Cs2NbIBr5 [I4mm]; r2SCAN+rVV10 shifted to the HSE06 gap; ordinary index no at 589 nm (E ⊥ c) 1.98; refractive index along the c axis at 589 nm 1.91